Simulation summary

Formula, Symmetry, Case, lab value, Method, Remark, Result
Pnma Pt2Ge3(100) on P63/mmc LiO(0001), -, -, -, r2SCAN+rVV10, -, minimum interfacial distance 2.33 Å; interface dipole Δ 1.78 eV
Al2GeSe, I-42d, "P at the Se position, 1 in 10", -, MACE-MPA-0 (machine-learned potential), -, substitution energy 0.02 eV
MoCa2N3, P-1, at 300 K, -, r2SCAN, -, frequency at 50% cumulative lattice thermal conductivity 67 1/cm; frequency at 90% cumulative lattice thermal conductivity 239 1/cm
HRhS2, Pmn21, "+2% biaxial strain in the (010) plane, other dimensions held", -, PET-OMAD-S+D3(BJ) (machine-learned potential), -, lowest optical-branch frequency at the BZ center (negative for an imaginary mode) 96.99 1/cm
amorphous Si58B36Zr6 oxide, -, -, -, r2SCAN+rVV10, a learned potential made the glass, volumetric mass density 2.245 g/cm3; elastic modulus 42.455 GPa; average cation coordination number 3.662; mean bond distance 1.570 Å; energy of formation -2.852 eV atom⁻¹
antifluorite Mg2Ge, -, -, smallest direct gap = 1.64 eV, HSE06, -, calculated smallest valence-to-conduction band separation at the same k-point 1.75 eV
BeSiAsP(010), Cc, -, -, r2SCAN+rVV10, -, valence band maximum below the vacuum level 5.63 eV
film of Ni(001) on baddeleyite-structured ZrO2(111), -, -, -, r2SCAN+rVV10, -, equilibrium interfacial distance d0 1.43 Å
CuSbAs2, I-42d, -, -, r2SCAN+rVV10, -, shear modulus G 31.3 GPa; Young's modulus E 81.7 GPa; negative ratio of transverse to axial strain 0.31; ρ_calc 5.83 g/cm3; inverse volume compressibility 69.8 GPa; universal anisotropy 0.61
Sc6Ge2BiSe3, C2/m, -, -, r2SCAN, -, V/N 21.9 Å³ per atom
BeZnSe2(11-3), Cm, "Se termination above ZnBeSe and, on the other side, ZnBeSe termination above Se", -, r2SCAN, -, surface energy averaged over both terminations 0.46 J/m²; mean surface stress (fxx + fyy)/2 (tension positive) 0.4 N/m
Co4RhNb, F-43m, -, -, RPA@PBEsol, doubtful: it includes the strain energy of another functional's geometry, E_form -0.14 eV atom⁻¹